Computed values

Ca3Mg5 (space group Cmmm) was studied in r2SCAN, where its real permittivity ε′ at 633 nm equals -11 and its imaginary part of the relative permittivity at 633 nm equals 9.5.
CuAg2AsSe4 (space group I-4) was studied in r²SCAN+rVV10, where its density equals 5.82 g/cm3.
The (100) facet of ScLuO3 (space group Pnma) (8.4 Å thick film) was studied in TM, where its conduction band minimum below the vacuum level equals 2.88 eV.
PdRhV (space group Cmcm) was studied in r²SCAN + SOC, where its E_MAE equals 0.045 meV per magnetic atom.
AlV4C3 MAX phase was studied in r2SCAN, where its reflectivity at 450 nm equals 52 %, its reflectivity at 550 nm equals 53 %, its reflectivity at 633 nm equals 54 % and its reflectivity at 650 nm equals 56 %.
Within r2SCAN, RhRu2Y5 (space group I4/mcm) is found to have a reflectivity at 450 nm of 56 %, a reflectivity at 550 nm of 53 %, a reflectivity at 633 nm of 55 % and a reflectivity at 650 nm of 55 %.
RhRuTiGe (space group F-43m) (lattice fixed to that of MnRuRhGe) was studied in HSE12, where its density of electronic states g(E) within roughly 0.2 eV on either side of the Fermi level equals 0.765 states/eV per atom and its mean Fermi speed equals 2.585 10⁵ m/s.
MnZnCdTe3 (space group Imm2) was studied in HSE06, where its calculated smallest direct gap equals 2.29 eV and its calculated band gap with SOC equals 2.10 eV.
PtScB4 (space group Pbam) was studied in r2SCAN, where its ωp equals 2.91 eV, its rms band velocity at the Fermi level equals 3.27 ×10⁵ m/s, its ρλ equals 22.0 ×10⁻¹⁶ Ω m², its lowest free-carrier plasma energy equals 2.80 eV, its largest intraband plasma frequency equals 3.02 eV and its best-axis ρλ equals 21.2 ×10⁻¹⁶ Ω m².
The (001) facet of TiZnO3 (space group P-1) (10.0 Å thick film) was studied in HSE06, where its conduction band minimum below the vacuum level equals 3.55 eV.
AlNb3Mg2B12 (space group P6/mmm) (spin-orbit: if heavy) was studied in isotropic Eliashberg theory in r²SCAN, where its r2SCAN superconducting transition temperature from isotropic Eliashberg theory including any spin-orbit correction equals 1.7 K.
AlGaNbTi (space group Pmmm) was studied in r2SCAN, where its lightness (L*) equals 75, its a* value equals 4, its color parameter b* equals 3 and its metric chroma C*ab equals 5.
Within r²SCAN+rVV10, BaCuNpSe4 (space group P21/m) is found to have a magnetization M of 0.00 μ_B/atom.
Er2TeSe2 (space group Immm) was studied in r²SCAN+rVV10, where its formation energy equals -1.99 eV/atom.
Within r²SCAN+rVV10, AuAgRb2Br6 (space group I4/mmm) is found to have a conduction-band effective mass of 0.32 m_0.
Within r2SCAN, ZnAu4Mg2La (space group R-3m) is found to have an imaginary part of the interband dielectric function at 0.5 eV of 65, an imaginary part of the interband dielectric function at 0.75 eV of 42, an imaginary part of the interband dielectric function at 1 eV of 32, an imaginary part of the interband dielectric function at 1.25 eV of 35, an imaginary part of the interband dielectric function at 1.5 eV of 34 and an imaginary part of the interband dielectric function at 2 eV of 19.
Sc4Se3S2 (space group C2/m) was studied in PBEsol, where its bulk modulus B equals 67 GPa.
Ge6SnSSe6 (space group R3m) was studied in SevenNet-0 (machine-learned potential), where its bulk modulus B equals 27 GPa.
BaNdCo2O5 (space group P4/mmm) was studied in r²SCAN+U, where its mean Bader charge on barium atoms equals 1.57 e, its mean Bader charge on neodymium atoms equals 2.20 e, its mean Bader charge on cobalt atoms equals 1.38 e and its mean Bader charge on oxygen atoms equals -1.31 e.
Within r2SCAN, Zn6Hf2Mg (space group P6/mmm) is found to have a shear modulus of 65.7 GPa, an elastic modulus (E) of 162 GPa, a Poisson coefficient of 0.23, a density of 8.64 g/cm3, a B of 101 GPa and an AU of 0.10.
Within r2SCAN, substitutional In on the Si site at the C54-TiSi2(311)/Si(111) interface (1.3 × 10¹⁴ atoms per square centimeter) (remark: an idealized interface; this method failed its lab check) is found to have a Schottky barrier height for electrons, φBn of 0.35 eV and a SBH for holes of 0.43 eV.
CuPd2Ge4 (space group R-3m) was studied in r2SCAN, where its number of 4d electrons per palladium atom in filled states equals 9.2, its EF-referenced center of mass of the occupied Pd 4d partial DOS equals -4.02 eV, its number of 3d electrons per copper atom in filled states equals 9.7, its EF-referenced center of mass of the occupied Cu 3d partial DOS equals -3.57 eV, its number of 4s electrons per germanium atom in filled states equals 1.5 and its EF-referenced center of mass of the occupied Ge 4s partial DOS equals -8.47 eV.
Within r2SCAN, adamite (Zn2AsO5H) is found to have an absolute value of eQV_zz/h at the arsenic nucleus of 13.5 MHz and a highest-frequency As NQR line of 7.79 MHz.
Zn5Ni6Ge (space group Immm) was studied in r2SCAN, where its ωp equals 5.34 eV, its rms band velocity at the Fermi level equals 5.89 ×10⁵ m/s, its ρλ equals 11.3 ×10⁻¹⁶ Ω m², its lowest free-carrier plasma energy equals 4.33 eV, its largest intraband plasma frequency equals 6.49 eV and its best-axis ρλ equals 7.96 ×10⁻¹⁶ Ω m².
Within PBEsol, the (100) surface of AcZnAsO (space group P4/nmm) (8.3 Å film) is found to have a surface IP of 3.70 eV.
Within r2SCAN, MoDyO4Cl (space group C2/m) (absolute temperature 300 K) is found to have a 50% thermal conductivity accumulation frequency at 100 nm grain size of 52 cm^-1 and a 90% thermal conductivity accumulation frequency at 100 nm grain size of 228 cm^-1.
Within HSE06, with r²SCAN's spin-orbit correction, Ag4BaTe3 (space group Cmcm) (wavelength: 850, thickness: 1500, diameter: 30, bias: 3, gap: HSE06, bands: hse06) is found to have a calculated photodiode Eg of 0.71 eV.
Holes in Ca2SrTe3 (space group P-3m1) was studied in r²SCAN + SOC, where its thermoelectric power at 300 K and a carrier density of 1e+18 cm⁻³ equals 449 μV K⁻¹, its thermoelectric power at 300 K and a carrier density of 1e+19 cm⁻³ equals 257 μV K⁻¹ and its thermoelectric power at 300 K and a carrier density of 1e+20 cm⁻³ equals 97 μV K⁻¹.
Within r2SCAN, PtY2SrO5 (space group P4/mbm) is found to have a bulk-to-shear modulus ratio of 3.08, a speed of longitudinal sound waves of 5.36 km/s, a S-wave velocity VS of 2.55 km/s, a vm of 2.87 km/s, a TD of 358 K and a minimum lattice thermal conductivity of 1.0 W m-1 K-1.
Within r2SCAN, In6AlAs7 (space group I-4m2) is found to have a directional harmonic mean hole mass ⟨1/mh*⟩⁻¹ of 0.069 m_0.
Rh3Co3Nb2 (space group Pmmm) was studied in r²SCAN + SOC, where its Nb orbital magnetic moment (spin quantization axis along b) equals -0.007 μB.
In experiments on Sb2Te3 (R-3m), the formation enthalpy is -0.117 eV/atom (rhombohedral, 298 K). rhombohedral Sb2Te3 (space group R-3m) was studied in PET-OMat (a learned potential that was trained on PBE), at its own relaxed structure and not DFT's, where its formation energy equals -0.14 eV/atom.